DFT results

Within PET-OMAD-S (machine-learned potential), monoclinic Zr4Li (space group C2/m) is found to have a volume of the unit cell (10 atoms) of 205.6 Å³ and a volume per atom of 20.56 Å³.

Zn5In2S8 (space group I-4m2) was studied in DFT (PBEsol), where its unit cell volume (Z = 2) equals 633.0 Å³.